Q: What does r²SCAN give for Nb4 O6 Sr1 (space group P4/mmm)?
A: The CIE 1976 lightness is 71, the a* value is -3, the CIE 1976 b* coordinate is 11 and the chroma (C*$_{ab}$) is 12.

Task: estimate the r2SCAN+rVV10 result for I4/mmm In(110) on P4/mbm YB4(001).
Answer: work of separation W$_{sep}$ 1.98 J/m2, shortest nearest-neighbor distance across the interface 2.51 Å and work function difference (In minus YB$_{4}$) 0.79 eV

Task: estimate the SG4 result for barium tin tetrafluoride (space group Amm2).
Answer: average volume per atom 18.8 Å3/atom

Q: What does DD-RSH-CAM give for Ca2 O8 Si3 (space group C2/m) (on the lattice of Ca2Ge3O8)?
A: The theoretical energy band gap is 7.43 eV.

Q: What does r²SCAN give for F4 N1 O3 Rb1 Te1 (space group P$\bar{1}$)?
A: The electron density-of-states effective mass is 11 m0, the effective conduction band density of states (300 K) is 9.3e+20 cm⁻³, the CB1–CB2 separation is 0.00 eV, the hole mass is 14 m0, the hole DOS mass m$_{dh}$ is 11 m0 and the effective density of states in the valence band at 300 K is 8.9e+20 cm⁻³.

Task: estimate the HSE06 result for Ce2 Hf1 N5 Ta1 (space group Cmc2$_{1}$).
Answer: max abs(m) in Ce atomic spheres 0.91 μB

Task: estimate the r²SCAN result for Ni2 Pt5 Ta1 (space group Pbam).
Answer: nearest-neighbour Ta–Pt distance 2.65 Å and nearest-neighbour Ni–Pt distance 2.67 Å

Task: estimate the r²SCAN result for Co1 Ni6 Rh1 (space group P4/mmm).
Answer: bulk modulus 219 GPa

Q: What does r²SCAN give for Mg3Ir8B6 (space group Fmmm)?
A: The interband ε$_{2}$ at 3 eV is 13 and the interband ε$_{2}$ at 5 eV is 8.7.

Q: What does r²SCAN give for As1 Mg1 P1 Si1 (space group I2$_{1}$2$_{1}$2$_{1}$)?
A: The single-crystal elastic constant C44 is 51.4 GPa, the single-crystal elastic constant C55 is 52.0 GPa and the single-crystal elastic constant C66 is 40.0 GPa.

Q: What does r²SCAN give for Ti1 V1 W2 (space group F$\bar{4}$3m)?
A: The average QTAIM atomic volume of Ti is 10.0 Å³, the average QTAIM atomic volume of V is 11.5 Å³ and the average QTAIM atomic volume of W is 20.2 Å³.

Task: estimate the r²SCAN result for Cu6 O8 Sc1 (space group Fm$\bar{3}$m).
Answer: bulk modulus 152 GPa